Calculated properties

r2SCAN+rVV10 predicts that ThPbNa₂Se₄ (P2/m, no. 10) has a hole effective mass at 5° from the normal to the ab plane of 0.43 m0, a hole effective mass along the b axis of 1.6 m0 and a valence-band hole effective mass at an angle of 5° to a of 2.7 m0. r2SCAN meta-GGA gives CdPbLi₂F₈ (Cmmm, no. 65) a hole effective mass along the b axis of 0.82 m0 and a m_h* (∥ c) of 40 m0. r2SCAN meta-GGA gives hexagonal GaNaCs₂F₆ a hole effective mass m_h* in the (001) plane of 32 m0 and a m_h* (∥ c) of 45 m0. r2SCAN+U gives Ba3MgU2O9 (P-3m1) a m_h* (∥ c) of 44 m0. r2SCAN+rVV10 predicts that PuLa₃K₄Te₈ (R3̄m, no. 166) has a hole effective mass m_h* in the (001) plane of 2.6 m0 and a m_h* (∥ c) of 13 m0. r2SCAN+rVV10 predicts that C18H11BF2N2O2 (P21) has a hole effective mass along the b axis of 1.6 m0 and an effective hole mass parallel to a of 2.5 m0. r2SCAN+U predicts that GaMnTeO₆ (C2/c, no. 15) has a hole effective mass along the b axis of 1.1 m0, a hole effective mass along a direction 3° from [101] of 1.5 m0 and a valence-band hole effective mass at an angle of 26° to a of 5.5 m0. r2SCAN meta-GGA gives RbGdO2 (R-3m) a hole effective mass m_h* in the (001) plane of 3.2 m0 and a m_h* (∥ c) of 19 m0. r2SCAN+rVV10 predicts that C₅H₈BF₃N₂ (P2₁/m, no. 11) has a hole effective mass along the b axis of 1.1 m0 and a valence-band hole effective mass at an angle of 2° to a of 34 m0. r2SCAN+rVV10 predicts that Mg4SiTe6 (Cc) has a valence-band hole effective mass at an angle of 3° to a of 0.36 m0, a hole effective mass along the b axis of 0.81 m0 and a hole effective mass at 3° from the normal to the ab plane of 3.2 m0. r2SCAN+rVV10 predicts that K3NdTb2S6 (C2/m) has an effective hole mass parallel to a of 0.67 m0, a hole effective mass along the b axis of 0.67 m0 and a hole effective mass perpendicular to the ab plane of 3.5 m0. r2SCAN+rVV10 gives MoWTe₃Se (P6̄m2, no. 187) a hole effective mass m_h* in the (001) plane of 0.53 m0 and a m_h* (∥ c) of 13 m0.